DFT results

Calculations on Li2AgSn2 in I4_1/amd with PBEsol yield a unit cell volume (20 atoms) of 410.1 Å³ and a volume per atom of 20.51 Å³.
Calculations on ordered GaP0.4As0.6 in I-4m2 with r²SCAN-L yield a unit cell volume of 437.2 Å³ and a number of atoms in the cell of 20.
Calculations on Ti5VAl2C4 in P-3m1 with PBEsol yield a volume of the conventional unit cell (12 atoms) of 145.7 Å³ and a volume per atom of 12.14 Å³.
With r²SCAN, we obtain for GeMoN2S in P3m1 a unit cell volume (Z = 1) of 69.05 Å³.
Calculations on LuTeBr in P2_1/m with r²SCAN+D4 yield a unit cell volume of 205.8 Å³, a number of formula units Z of 2 and a volume per atom of 34.30 Å³.
Calculations on BaPbTi2O6 in Amm2 with PBEsol yield a cell volume V of 250.2 Å³, a number of formula units Z of 2 and a volume per atom of 12.51 Å³.
Calculations on (H3O)UO2(HSeO3)(SeO4) in P2_1/c with r²SCAN+rVV10 yield a conventional cell volume (68 atoms) of 843.2 Å³.
Calculations on Li2PbMgP2O8 in P-3 with CHGNet 0.3.0 (machine-learned potential) yield a cell volume of 157.1 Å³ and a number of formula units Z of 1.
With r²SCAN, we obtain for Sr2MnO3 in Immm a volume of the conventional unit cell (12 atoms) of 176.7 Å³.
With r²SCAN, we obtain for SrLu2O4 in P2/m a unit-cell volume (7 atoms) of 113.5 Å³.
Calculations on AlPOSe3 in P1 with PBEsol yield a unit cell volume of 140.5 Å³ and a number of atoms in the cell of 6.
Calculations on Nd3Ir in Pnma with r²SCAN+rVV10 yield a unit-cell volume (16 atoms) of 467.8 Å³.
With optB86b-vdW, we obtain for NbS2Cl2 in C2/m a cell volume V (Z = 4) of 431.6 Å³.
Calculations on ordered Ga0.75Al0.25P0.5Sb0.5 in R3m with SevenNet-0 (machine-learned potential) yield a conventional cell volume (hexagonal axes) of 602.1 Å³ and a number of atoms in the cell of 24.
With vdW-DF-cx, we obtain for Hf2Zr2CN3 in R-3m a cell volume (hexagonal axes, 24 atoms) of 285.8 Å³.
Calculations on SnGeSi2O8 in C2 with PBEsol yield a unit cell volume of 368.5 Å³ and a number of atoms in the cell of 24.
With LDA, we obtain for SC16 GaAs a unit cell volume of 327.0 Å³ and a number of atoms in the cell of 16.
Calculations on InGa3As4 in P3m1 with PBEsol yield a unit cell volume of 385.1 Å³, a number of formula units Z of 2 and a volume per atom of 24.07 Å³.
With AM05, we obtain for HfTaC2 in P4/mmm a unit cell volume of 45.94 Å³, a number of atoms in the cell of 4 and a volume per atom of 11.48 Å³.
Calculations on ZrGeO4 in Cmmm with r²SCAN yield a unit cell volume (12 atoms) of 133.4 Å³.
Calculations on Tl2ZnSiTe4 in I-42m with r²SCAN yield a volume of the conventional unit cell of 501.8 Å³ and a number of atoms in the cell of 16.
Calculations on CsMn2F5 in Pmmm with r²SCAN yield a unit-cell volume (16 atoms) of 241.4 Å³.
Calculations on AlO in Immm with PBEsol yield a cell volume V of 100.3 Å³, a number of atoms in the cell of 8 and a volume per atom of 12.54 Å³.
With PBE+rVV10L, we obtain for Zn2SeTe in P3m1 a volume of the conventional unit cell of 104.4 Å³ and a number of formula units Z of 1.